Computed values

Calculations on A15-type GeV3 with DFT-PBE yield a magnetic moment per formula unit of 0.00 μB.
Calculations on NiO4Ta [I4_1md, #109] with r2SCAN+rVV10 yield a magnetic moment of 1.00 μB per formula unit.
With DFT-r2SCAN, we obtain for La2O5SrZn [Pbcm, #57] a net moment m per formula unit of 0.00 Bohr magnetons.
Calculations on Hf4NbC5 [R-3m] with DFT-r2SCAN yield a net moment per formula unit of 0.00 μB.
Calculations on Co6GeNi [P-6m2, #187] with DFT-PBEsol (remark: another spin order may be lower) yield a total spin moment of 9.16 μB per formula unit.
Calculations on Lu2CoNi3 [R-3m] with DFT-HSE06 (remark: another spin order may be lower) yield a magnetic moment of 1.73 μB/formula unit.
Calculations on O4SbY [I4_1/a, #88] with DFT-r2SCAN yield a magnetic moment per formula unit of 0.00 μB.
Calculations on GaLaMn6Sn5 [R3m, #160] with DFT-r2SCAN yield a magnetic moment of 0.00 μB/formula unit.